We ran r2SCAN+rVV10 on amorphous Hf50Lu28La22 oxide (remark: a learned potential made the glass) and found that its density is 8.59 g/cm³.

We ran r²SCAN on CaFe2O4-type SrSc2O4 and found that its density is 4.60 g/cm³, its energy above competing phases is -42 meV/atom and its cohesive energy is 6.68 eV/atom. In the lab, it shows a density of 4.59 g/cm³.

We ran r²SCAN on Hf2GeN4 (P21/m) and found that its density is 9.25 g/cm³, its energy above competing phases is -7 meV/atom and its cohesive energy is 6.42 eV/atom.

When MnGe7SeTe7 (Cm) is calculated with r²SCAN, the density is 5.923 g/cm³, the mean distance to the nearest neighbour is 2.761 Å, the lattice constant a is 14.58 Å, the lattice constant b is 4.168 Å, the lattice constant c is 14.33 Å and the β of the conventional cell is 98.65 °.

We ran r²SCAN on Ga5AlP6 (P3m1) and found that its density is 3.825 g/cm³, its mean distance to the nearest neighbour is 2.360 Å, its lattice constant a is 3.846 Å, its lattice constant c is 19.02 Å and its mean distance from the P site to its 4 nearest neighbours is 2.363 Å.

When K2V3O8 fresnoite is calculated with r2SCAN+U, the density is 2.87 g/cm³ and the energy above competing phases is -16 meV/atom.

We ran a learned potential on a-Si–Y–Al–Ti–O–N (25 at.% Si, 4.6 at.% Y, 3.2 at.% Al, 2.5 at.% Ti, 61.6 at.% O and 3.2 at.% N) and found that its density is 2.702 g/cm³, its number density is 69.498 atoms/nm³ and its mean coordination of the cations is 4.350.

When CoYHf metallic glass (atomic ratio Co:Y:Hf = 73:19:8) is calculated with r²SCAN (remark: a learned potential made the glass), the density is 8.104 g/cm³ and the formation energy is -0.020 eV/atom.

When monoclinic ordered In0.5Ga1.5AsN (Pm) is calculated with r²SCAN, the density is 5.961 g/cm³, the mean distance to the nearest neighbour is 2.133 Å, the lattice constant a is 6.074 Å, the lattice constant b is 3.605 Å, the lattice constant c is 6.387 Å and the β of the conventional cell is 91.38 °.

When orthorhombic RbNb5O13 (Immm) is calculated with r²SCAN, the density is 4.17 g/cm³, the energy above competing phases is 20 meV/atom and the cohesive energy is 6.53 eV/atom.

We ran HSE06+D3 on monoclinic C2H8CdI2N4Se2 (P21/c) and found that its density is 3.183 g/cm³, its mean distance to the nearest neighbour is 1.405 Å, its lattice constant a is 10.68 Å, its lattice constant b is 7.707 Å, its lattice constant c is 15.53 Å and its β of the conventional cell is 91.52 °.

We ran r²SCAN on amorphous Zr47Cu30Ni23 (remark: a learned potential made the glass) and found that its density is 7.511 g/cm³, its mean coordination is 11.997, its mean bond length is 2.867 Å and its formation energy is -0.172 eV/atom.

We ran a learned potential on a-La–Al–Si–Ta–O (19.2 at.% La, 9.8 at.% Al, 5.3 at.% Si, 3.4 at.% Ta and 62.4 at.% O) and found that its density is 5.330 g/cm³, its number density is 68.490 atoms/nm³ and its mean coordination of the cations is 5.888.

When monoclinic Sr2BiFeO6 (P21/m) is calculated with r2SCAN+U, the density is 6.67 g/cm³ and the energy above competing phases is 31 meV/atom.

When scheelite-type YVO4 is calculated with r2SCAN+rVV10, the density is 4.83 g/cm³, the energy above competing phases is 8 meV/atom and the cohesive energy is 6.77 eV/atom. Experimentally, YVO4 (I41/amd) has a density of 4.22 g/cm³ (298 K).

We ran r2SCAN+rVV10 on orthorhombic Hg2TlI (Cmcm) and found that its density is 9.24 g/cm³ and its cohesive energy is 1.63 eV/atom.

We ran HSE06 on rhombohedral Pb4SnS5 (R-3m) and found that its density is 7.043 g/cm³, its mean distance to the nearest neighbour is 2.960 Å, its lattice constant a is 4.194 Å, its lattice constant c is 51.43 Å and its mean distance from the Sn site to its 6 nearest neighbours is 2.922 Å.

We ran r²SCAN on monoclinic LiSbS2 (C2/c) and found that its density is 3.71 g/cm³, its energy above competing phases is 15 meV/atom and its cohesive energy is 3.28 eV/atom.

We ran r2SCAN+U on Mg(IO3)2 (P21) and found that its density is 4.62 g/cm³ and its energy above competing phases is -116 meV/atom.

When monoclinic YAuF6 (C2/c) is calculated with r²SCAN, the density is 5.70 g/cm³, the energy above competing phases is 62 meV/atom and the cohesive energy is 4.37 eV/atom.

When a-Si–Al–Ca–B–O (13.7 at.% Si, 10.2 at.% Al, 9 at.% Ca, 6.2 at.% B and 60.9 at.% O) is calculated with r2SCAN+rVV10 (remark: a learned potential made the glass), the density is 2.616 g/cm³, the Young's modulus is 71.607 GPa, the mean coordination of the cations is 4.464, the mean bond length is 1.894 Å and the formation energy is -3.076 eV/atom.

When HfSb (P213) is calculated with r²SCAN, the density is 11.29 g/cm³, the energy above competing phases is 12 meV/atom, the cohesive energy is 5.07 eV/atom and the states at Fermi level is 0.40 per eV per atom.

When a-SbSeS (atomic ratio Sb:Se:S = 19:50:31) is calculated with r2SCAN+rVV10 (remark: a learned potential made the glass), the density is 4.113 g/cm³, the Young's modulus is 16.1 GPa, the mean bond length is 2.432 Å and the formation energy is -0.0168 eV/atom.

We ran r²SCAN on tetragonal Y2Ni3PtAs4 (P-4m2) and found that its density is 8.49 g/cm³.